Computed values

r2SCAN+U gives Ba2YFeO6 (Fm-3m) a field gradient Vzz (Fe) of -0.025 ×10²¹ V/m², a field gradient's asymmetry (Fe) of 0.00, a field gradient Vzz (O) of 9.93 ×10²¹ V/m², a field gradient's asymmetry (O) of 0.00, a quadrupole coupling size (O) of 6.15 MHz and a highest NQR line (O) of 1.84 MHz. HSE06+SOC gives holes in SrHfO3 (R-3c) a Seebeck coefficient at 300 K (doping 1e+18 per cm³) of 764 μV/K, a Seebeck coefficient at 300 K (doping 1e+19 per cm³) of 566 μV/K, a Seebeck coefficient at 300 K (doping 1e+20 per cm³) of 370 μV/K and a Seebeck coefficient at 300 K (doping 1e+21 per cm³) of 182 μV/K. LDA predicts that C30H20 (P-1) has a volume of 9.1 Å³/atom. HSE06 predicts that CaPd3Si2 (C2/m) has a computed band gap of 0.00 eV.